Calculated properties

O2Sc2Te (I4/mmm, #139) was studied in DFT (r2SCAN), where its conventional cell volume equals 163.2 Å³ and its number of formula units Z equals 2.

Within hybrid DFT (HSE06), AgCsF3 perovskite (I4/mcm, #140) is found to have a conventional cell volume (Z = 4) of 376.8 Å³.